Simulation summary

| Compound | Space group | Functional | d_min(Se–first shell) [Å] | First-shell Se bond distance (max.) [Å] |
|---|---|---|---|---|
| monoclinic Cd4S3Se | Pm | HSE06 hybrid DFT | 2.632 | 2.659 |